DFT results

| crystal | symmetry | system | functional | result |
|---|---|---|---|---|
| rhombohedral In₃Al₂As₅ | R3m | - | PBEsol | frequency of the lowest Γ-point optical mode (negative values denote imaginary frequencies) 32.98 1/cm; isotropic average of the lattice thermal conductivity tensor at 300 K 14.60 W/m·K; phonon thermal conductivity κph in the plane normal to c at 300 K 17.46 W/m·K; average κL at 300 K (isotopically pure) 14.61 W/m·K |
| tetragonal Ru₂CoAl₃ | P4/mmm | - | PBEsol | frequency of the lowest Γ-point optical mode (negative values denote imaginary frequencies) 133.5 1/cm |
| stannite-type Cu₂ZnGeSe₄ | - | -1% (001) biaxial strain | r²SCAN | frequency of the lowest Γ-point optical mode (negative values denote imaginary frequencies) 61.87 1/cm |